DFT results

Compound	Space group	Functional	Remark	Result
AgAlSnS4	Imma	HSE06 + spin-orbit coupling	-	intrinsic S at 900 K -439 μV K⁻¹
cubic SrCaAgBi	F-43m	r²SCAN + spin-orbit coupling	The undoped crystal's own electrons and holes change the coefficient by 10 μV/K or more up to 10¹⁹ per cm³ at 300 K, up to 10²⁰ at 600 K and up to 10²⁰ at 900 K, and the second set's often at heavier doping and lower temperature too. Those values, of which some even have their sign reversed, hang on the gap, and on giving electrons and holes the same relaxation time. r2SCAN usually makes a gap too narrow. HSE06 gives these bands a gap of 0.05 eV	intrinsic S at room temperature -62 μV K⁻¹; intrinsic S at 600 K -48 μV K⁻¹; intrinsic S at 900 K -30 μV K⁻¹